First-principles data

PET-OMAD-S+D3(BJ) (machine-learned potential) gives a 2D sheet of BiTeI in No. 156 (3L) a cleavage energy E_cl of 0.5 J/m^2.
PBE+D3(BJ) gives a 2D sheet of WMo2S3Se3 in No. 8 (1L) a cleavage energy E_cl of 0.5 J/m^2.
PBE+D3(BJ) predicts that a 2D sheet of ordered ZrSe1.5S0.5 in No. 8 (2L) has a cleavage energy E_cl of 0.4 J/m^2.
PET-OMAD-S+D3(BJ) (machine-learned potential) gives a 2D sheet of 2H-SnS2 in No. 164 (3L) a cleavage energy E_cl of 0.5 J/m^2.
LDA gives a 2D sheet of 3R-MoTe2 (1L) a cleavage energy E_cl of 0.2 J/m^2.
PBE+D3(BJ) gives a 2D sheet of ZrSnS2Se2 in No. 6 (1L) a cleavage energy E_cl of 0.4 J/m^2.
r²SCAN+D4 predicts that a 2D sheet of BiSbTe3 in No. 160 (1L) has a cleavage energy E_cl of 0.3 J/m^2.
PET-MAD-S 1.6+D3(BJ) (machine-learned potential) gives a 2D sheet of W2MoS6 in No. 8 (3L) a cleavage energy E_cl of 0.5 J/m^2.
PBE+D3(BJ) gives a sheet of 4H-CdI2 in P63mc (2 layers) a cleavage energy E_cl of 0.2 J/m^2.
LDA gives a 2D sheet of TiSnSe4 in No. 10 (4L) a cleavage energy E_cl of 0.3 J/m^2.
PBE+D3(BJ) gives a sheet of Ta2ZnS4 in P-3m1 (2 layers) a cleavage energy E_cl of 0.6 J/m^2.
r²SCAN+rVV10 gives a 2D sheet of 2H graphite (C) (3L) a cleavage energy E_cl of 0.4 J/m^2.